DFT results

Formula, Symmetry, System, Theory, Remark, Result
LaCu4Sb3, No. 123, -, r2SCAN, -, energy above hull 131 meV/atom; cohesive energy 3.68 eV/atom; states at Fermi level 0.19 per eV per atom; unenhanced Sommerfeld coefficient 3.52 mJ/(mol K²); density 7.64 g/cm³; formation energy with spin-orbit coupling -0.283 eV/atom
amorphous Si38Al33Hf29 oxide, -, -, r2SCAN+rVV10, a learned potential made the glass, vibrational entropy at 300 K 1.89 k_B per atom; zero-point energy 89.3 meV/atom
YSc2Al9, No. 123, temperature: 300, "self-consistent phonons (a learned potential corrected by r2SCAN, on DFT's structure as the potential relaxed it when warm)", -, "vibrational entropy at 300 K by SCPH in a potential corrected to r2SCAN 290 J/(mol K); temperature from which it is stable by SCPH in a potential corrected to r2SCAN 0.0 K; anharmonicity σ, without zero-point motion, at 300 K by SCPH in a potential corrected to r2SCAN 0.14"
Heusler Pd2HfIn, -, -, r2SCAN, -, energy above hull 0.0 meV/atom; cohesive energy 4.97 eV/atom; states at Fermi level 0.55 per eV per atom; unenhanced Sommerfeld coefficient 5.16 mJ/(mol K²); density 11.99 g/cm³; formation energy with spin-orbit coupling -0.731 eV/atom
KNaNdTaO5, P4/nmm, -, r2SCAN, -, isochoric heat capacity (50 K) 40.5 J/(mol K); isochoric heat capacity (100 K) 92.7 J/(mol K); isochoric heat capacity (200 K) 153.0 J/(mol K); isochoric heat capacity (298 K) 181.8 J/(mol K); isochoric heat capacity (600 K) 211.5 J/(mol K); isochoric heat capacity (1000 K) 219.6 J/(mol K)
BaPt2BiAs, No. 11, -, r2SCAN, -, energy above hull 47 meV/atom; cohesive energy 4.47 eV/atom; states at Fermi level 0.67 per eV per atom; unenhanced Sommerfeld coefficient 7.95 mJ/(mol K²); density 10.81 g/cm³; formation energy with spin-orbit coupling -0.708 eV/atom
Y2MgAg, No. 225, -, r2SCAN, -, energy above hull 62 meV/atom; cohesive energy 3.36 eV/atom; states at Fermi level 0.93 per eV per atom; unenhanced Sommerfeld coefficient 8.72 mJ/(mol K²); density 5.02 g/cm³
LaAu9Zn3, No. 12, -, r2SCAN, -, energy above hull 0.0 meV/atom; cohesive energy 3.39 eV/atom; states at Fermi level 0.33 per eV per atom; unenhanced Sommerfeld coefficient 10.0 mJ/(mol K²); density 14.83 g/cm³; formation energy with spin-orbit coupling -0.379 eV/atom
CoMn4N5, No. 87, -, "r2SCAN, harmonic, at constant volume", -, harmonic heat capacity at 298 K by r2SCAN 201 J/(mol K)
Co2Ni6Cu3, No. 166, -, r2SCAN, -, energy above hull 34 meV/atom; cohesive energy 4.44 eV/atom; states at Fermi level 0.77 per eV per atom; unenhanced Sommerfeld coefficient 20.1 mJ/(mol K²); density 9.27 g/cm³
YSc5Se6, C2/m, -, r2SCAN, -, energy above hull 36 meV/atom; cohesive energy 5.11 eV/atom; states at Fermi level 0.58 per eV per atom; unenhanced Sommerfeld coefficient 16.3 mJ/(mol K²); density 5.20 g/cm³
SrMnFeP2, No. 119, -, r2SCAN, -, energy above hull 53 meV/atom; cohesive energy 4.13 eV/atom; states at Fermi level 0.29 per eV per atom; unenhanced Sommerfeld coefficient 3.45 mJ/(mol K²); density 4.66 g/cm³
B2AsP, No. 115, -, "r2SCAN, quasi-harmonic to first order, at constant pressure, with the electrons' part, if any", -, heat capacity at constant pressure at 300 K by r2SCAN 64.0 J/(mol K)
V2Mn3Ru3, No. 160, -, r2SCAN, -, energy above hull 39 meV/atom; cohesive energy 4.97 eV/atom; states at Fermi level 0.57 per eV per atom; unenhanced Sommerfeld coefficient 10.80 mJ/(mol K²); density 8.78 g/cm³
V3MoS8, No. 8, -, r2SCAN+rVV10, -, energy above hull 26 meV/atom; cohesive energy 4.80 eV/atom; states at Fermi level 0.17 per eV per atom; unenhanced Sommerfeld coefficient 4.8 mJ/(mol K²); density 3.98 g/cm³
MnFeB, P4/mbm, 1 + 1 superlattice, PBEsol+DMFT, -, electronic heat capacity coefficient γ 18.891 mJ/(mol K²)
RhAu, No. 141, -, PBEsol+DMFT, -, electronic heat capacity coefficient γ 14.246 mJ/(mol K²)
low-temperature Li3AsO4, -, -, r2SCAN, -, isochoric heat capacity (50 K) 12.0 J/(mol K); isochoric heat capacity (100 K) 41.6 J/(mol K); isochoric heat capacity (200 K) 101.6 J/(mol K); isochoric heat capacity (298 K) 138.4 J/(mol K); isochoric heat capacity (600 K) 179.2 J/(mol K); isochoric heat capacity (1000 K) 192.0 J/(mol K)
Zr2Ag5B2, No. 164, element: Ag, "r2SCAN, harmonic", -, ratio of the lowest phonon gap's upper edge to its lower (1 if there is no gap) by r2SCAN 1.92; zero-point energy by r2SCAN 43.6 meV per atom; vibrational entropy at 298 K by r2SCAN 310.5 J/(mol K); mean frequency of Ag's vibrations by r2SCAN 88 cm⁻¹; mean force constant of Ag by r2SCAN 57 N/m; root-mean-square displacement of Ag along one axis at 0 K by r2SCAN 0.0463 Å
ScAgTe2, No. 164, -, r2SCAN, -, lowest optical phonon at the zone centre (negative if imaginary) 52.42 cm⁻¹; mean linear thermal expansion coefficient at 300 K 20.52 10⁻⁶/K; thermal expansion coefficient across the c axis at 300 K 17.17 10⁻⁶/K; thermal expansion coefficient along the c axis at 300 K 27.23 10⁻⁶/K; mean Grüneisen parameter at 300 K 2.281; heat capacity at constant pressure at 300 K 101.20 J/(mol K)
RuCu8, No. 139, -, PBEsol+DMFT, -, electronic heat capacity coefficient γ 17.388 mJ/(mol K²)
Zr2Ti2BiAs, No. 107, -, r2SCAN, -, energy above hull 36 meV/atom; cohesive energy 5.02 eV/atom; states at Fermi level 0.57 per eV per atom; unenhanced Sommerfeld coefficient 8.10 mJ/(mol K²); density 7.88 g/cm³; formation energy with spin-orbit coupling -0.685 eV/atom
CaRh3Sn2, No. 183, -, r2SCAN, -, energy above hull 0.0 meV/atom; cohesive energy 4.76 eV/atom; states at Fermi level 0.45 per eV per atom; unenhanced Sommerfeld coefficient 6.36 mJ/(mol K²); density 8.14 g/cm³; formation energy with spin-orbit coupling -0.599 eV/atom
ZrFe4Al, No. 216, -, r2SCAN, -, energy above hull 38 meV/atom; cohesive energy 4.84 eV/atom; states at Fermi level 0.72 per eV per atom; unenhanced Sommerfeld coefficient 10.20 mJ/(mol K²); density 6.96 g/cm³
MgNb4Pt5, No. 123, -, r2SCAN, -, energy above hull 5 meV/atom; cohesive energy 6.33 eV/atom; states at Fermi level 0.40 per eV per atom; unenhanced Sommerfeld coefficient 9.3 mJ/(mol K²); density 14.22 g/cm³; formation energy with spin-orbit coupling -0.734 eV/atom
Ni2Al3, No. 139, -, PBEsol+DMFT, -, electronic heat capacity coefficient γ 3.140 mJ/(mol K²)
LaScMn6Rh6P8, No. 187, -, PBEsol+DMFT, -, electronic heat capacity coefficient γ 83.64 mJ/(mol K²)
La6PdGa2, No. 189, -, r2SCAN, -, energy above hull 25 meV/atom; cohesive energy 4.21 eV/atom; states at Fermi level 0.65 per eV per atom; unenhanced Sommerfeld coefficient 13.86 mJ/(mol K²); density 6.70 g/cm³
Sr6Mn3RuO14, No. 38, -, r2SCAN+U, -, energy above hull 4 meV/atom; states at Fermi level 0.08 per eV per atom; unenhanced Sommerfeld coefficient 4.6 mJ/(mol K²); density 5.60 g/cm³
Ca2CuZn2As3, No. 194, -, r2SCAN, -, isochoric heat capacity (50 K) 61.6 J/(mol K); isochoric heat capacity (100 K) 134.4 J/(mol K); isochoric heat capacity (200 K) 179.2 J/(mol K); isochoric heat capacity (298 K) 189.6 J/(mol K); isochoric heat capacity (600 K) 196.8 J/(mol K); isochoric heat capacity (1000 K) 198.4 J/(mol K)
Sc4Zr2Sn3N3, No. 15, -, r2SCAN, -, energy above hull 59 meV/atom; cohesive energy 5.66 eV/atom; states at Fermi level 0.32 per eV per atom; unenhanced Sommerfeld coefficient 9.2 mJ/(mol K²); density 6.16 g/cm³; formation energy with spin-orbit coupling -1.353 eV/atom
ZrTaFe2, No. 123, lattice fixed to that of ZrTaRu2, PBEsol+DMFT, -, electronic heat capacity coefficient γ 29.668 mJ/(mol K²)